First-principles data

| compound | space group | case | method | remark | result |
|---|---|---|---|---|---|
| AcPdPt$_2$Ga$_2$ | P$\bar{3}$m1 | - | r²SCAN | - | ω$_p$ 4.68 eV; square root of the mean-square Fermi velocity 6.76 ×10⁵ m/s; ρ·λ 16.9 ×10⁻¹⁶ Ω m²; smallest principal plasma frequency 2.78 eV; plasma frequency along the direction where it is highest 5.38 eV; resistivity–mean free path product along the best axis 13.3 ×10⁻¹⁶ Ω m² |
| KBiCuBr5 | C2/c | - | r2SCAN+rVV10 | - | magnitude of e²qQ/h at the Bi site 177 MHz; Bi NQR frequency ν$_{NQR}$ (highest line) 29.4 MHz; zz component of the Cu electric-field-gradient tensor in its principal axis system 0.72 ×10²¹ V/m²; asymmetry parameter of the electric field gradient at Cu 0.73; magnitude of e²qQ/h at the Cu site 3.84 MHz; Cu NQR frequency ν$_{NQR}$ (highest line) 2.09 MHz |
| CaAgBi | P6$_3$mc | oxygen on the bismuth site | r2SCAN+rVV10 with HSE06 band edges | further charges may be stable | charge-state transition level (0/-1) referenced to the VBM 0.00 eV; charge-state transition level (0/-1) under the CBM 0.12 eV; charge-state transition level (-1/-3) referenced to the VBM 0.05 eV; charge-state transition level (-1/-3) under the CBM 0.07 eV |
| Ba2HfZrO6 | Fm-3m | at 5 GPa | r²SCAN | - | average volume per atom 14.3 Å^3/atom |
| C$_{24}$H$_{24}$Cl$_6$Cu$_2$N$_4$O$_8$ | P$\bar{1}$ | - | r2SCAN+rVV10 | - | net spin moment 0.00 Bohr magnetons per atom |
| MgCd$_3$S$_4$ | P3m1 | [0001] axis strained by +3%, remaining dimensions unchanged | PBEsol | doubtful | static dielectric constant 9.1 |
| Gd$_3$AuO$_6$ | P$\bar{1}$ | - | r²SCAN | - | rms displacement of Gd along the a axis at 298 K 0.064 Å; u$_{rms}$(Gd) along b at 298 K 0.084 Å; r.m.s. amplitude of thermal vibration of Gd along the c-axis at T = 298 K 0.102 Å; rms displacement of Au along the a axis at 298 K 0.066 Å; u$_{rms}$(Au) along b at 298 K 0.059 Å; r.m.s. amplitude of thermal vibration of Au along the c-axis at T = 298 K 0.063 Å |
| CaMgP | I4/mmm | - | r²SCAN | - | bulk/shear modulus ratio 1.23; longitudinal acoustic velocity 7.07 km s⁻¹; v$_t$ 4.41 km s⁻¹; Debye-averaged speed of sound 4.86 km s⁻¹; Debye characteristic temperature 523 K; glass limit of κ$_{lat}$ 1.2 W m⁻¹ K⁻¹ |
| SiGe(001)/RuAl interface | - | - | r²SCAN | - | specific interface energy γ$_i$ 0.43 J/m2 |
| (010) Be$_2$ZnSe$_3$ surface | Cc | 11.3 Å slab | HSE06 | - | computed band gap E$_g$ 3.49 eV |
| VRh3 on Si(111) | - | - | r2SCAN with HSE06 band edges | this method failed its lab check | n-type barrier height 0.72 eV; p-type barrier height 0.40 eV |
| Cu2NiSn | P4/mmm | - | PBEsol | - | lowest optical-branch frequency at the BZ center (negative for an imaginary mode) 123.9 cm-1; phonon-limited basal-plane resistivity at 300 K 7.971 μΩ cm; c-axis ρ$_e$-ph at 300 K 10.65 μΩ cm; EPC constant λ 0.316; electron MFP at 300 K 9.485 nm |